{"formula": "orthorhombic CuLiO4Pt", "sg": "Imma, No. 74", "xc": "r2SCAN+U", "electrons per atom (filled shells, Cu 3d)": 9.2, "band centre from the Fermi level (filled shells, Cu 3d) [eV]": -3.84, "electrons per atom (filled shells, Pt 5d)": 7.4, "band centre from the Fermi level (filled shells, Pt 5d) [eV]": -4.27, "electrons per atom (filled shells, O 2p)": 4.9, "band centre from the Fermi level (filled shells, O 2p) [eV]": -3.68}
{"formula": "monoclinic IrPdSr6", "sg": "C2/m, No. 12", "xc": "r2SCAN+rVV10", "electrons per atom (filled shells, Ir 5d)": 9.0, "band centre from the Fermi level (filled shells, Ir 5d) [eV]": -1.72, "electrons per atom (filled shells, Pd 4d)": 9.8, "band centre from the Fermi level (filled shells, Pd 4d) [eV]": -2.82}